First-principles data

V3CrC4 (space group P4/mmm)
functional: mBEEF
cell volume: 69.48 Å³
number of formula units Z: 1

CoDy2O6Tc (space group P21/c, no. 14)
functional: r²SCAN
unit cell volume (Z = 2): 227.8 Å³

FeCoS2 (space group R-3m)
functional: PBEsol
unit-cell volume (hexagonal axes, 12 atoms): 155.2 Å³

B2MoNi (space group Pnma, no. 62)
functional: r²SCAN
cell volume (16 atoms): 147.5 Å³

aluminum fluoride (space group Cmmm, no. 65)
functional: r²SCAN
conventional cell volume (16 atoms): 198.7 Å³
volume per atom: 12.42 Å³

AlCoLa (space group C2/m, no. 12)
functional: PBEsol
conventional cell volume: 232.8 Å³
number of atoms in the cell: 12
volume per atom: 19.40 Å³

elpasolite-type F6H8InN2Na
functional: r²SCAN
cell volume (Z = 4): 630.0 Å³

Heusler GeLiPd2
functional: PBEsol
cell volume: 216.1 Å³
number of atoms in the cell: 16